Simulation summary

cubic GaN(110)/YScO3(100) junction by r2SCAN+rVV10 -> ideal work of separation 2.17 J/m2, d_min (film–substrate) 1.85 Å, interfacial dipole energy 1.08 eV
In(101)/InGaAs2(112) [zincblende (110)] junction by r2SCAN+rVV10 (remark: this method failed a lab check: work of separation) -> ideal work of separation 0.721 J/m2
AlP(100)/Cu2HgSiTe4(001) junction by r2SCAN+rVV10 -> ideal work of separation 0.67 J/m2, d_min (film–substrate) 2.22 Å, interfacial dipole energy 0.69 eV
RbDyS2(10-14)/CaPtF6(01-12) junction by r2SCAN+rVV10 -> ideal work of separation 0.79 J/m2, d_min (film–substrate) 2.24 Å, interfacial dipole energy -1.07 eV
NaCl(110)/rhombohedral Ga2O3(01-12) junction by r2SCAN+rVV10 -> ideal work of separation 0.665 J/m2, d_min (film–substrate) 2.16 Å, interfacial dipole energy -0.991 eV
P-3m1 SnS2(0001) on Fm-3m SnF3(111) by r2SCAN+rVV10 -> ideal work of separation 0.156 J/m2, d_min (film–substrate) 3.22 Å, interfacial dipole energy -0.221 eV
Fm-3m TaC(100) on P-3m1 MgCl2(0001) by r2SCAN+rVV10 (remark: this method failed a lab check: work of separation) -> ideal work of separation 0.35 J/m2
corundum-structured Al2O3(0001)/Pb(111) interface by r2SCAN+rVV10 (remark: this method failed a lab check: a work of adhesion's change between two substrates) -> ideal work of separation 0.61 J/m2, W_adh (upper limit 2 × metal surface energy) 0.61 J/m2, wetting angle 71 °; vs measured: Pb on Al2O3 (α): work of adhesion 0.19 J/m² ((0001) face, liquid metal, in Ar + H2, sessile drop contact angle)
P-1 In4Sn3O12(01-1) on P-3m1 Hf2N2S(0001) by r2SCAN+rVV10 -> ideal work of separation 2.50 J/m2, d_min (film–substrate) 2.06 Å, interfacial dipole energy 0.0420 eV
Ti(10-10)/YPO4(100) junction, fit 3 by r2SCAN+rVV10 (remark: this method failed a lab check: work of separation) -> ideal work of separation 1.36 J/m2
TiSi2(111) [Fddd]/V5Si3(100) junction by r2SCAN+rVV10 -> ideal work of separation 4.16 J/m2, d_min (film–substrate) 2.35 Å, work function difference (TiSi2 minus V5Si3) 0.809 eV
CuGaSe2(110)/Bi2GeO5(110) junction by r2SCAN+rVV10 -> ideal work of separation 0.84 J/m2, d_min (film–substrate) 1.86 Å, interfacial dipole energy 1.77 eV
CuS2(100)/PbS(100) junction by r2SCAN+rVV10 (remark: this method failed a lab check: work of separation) -> ideal work of separation 0.53 J/m2
Ti2N(101)/Pb(111) interface by r2SCAN+rVV10 -> ideal work of separation 2.02 J/m2, W_adh (upper limit 2 × metal surface energy) 0.93 J/m2, wetting angle 0 °, vertical distance across the interface 2.18 Å
Bi(01-12)/hexagonal Co(10-11) junction by r2SCAN+rVV10 -> ideal work of separation 2.13 J/m2, d_min (film–substrate) 2.68 Å, work function difference (Bi minus Co) -0.749 eV
ZnTiO3(10−14)/Au(111) interface by r2SCAN+rVV10 (remark: this method failed a lab check: a work of adhesion's change between two substrates) -> ideal work of separation 0.720 J/m2, W_adh (upper limit 2 × metal surface energy) 0.715 J/m2, wetting angle 115 °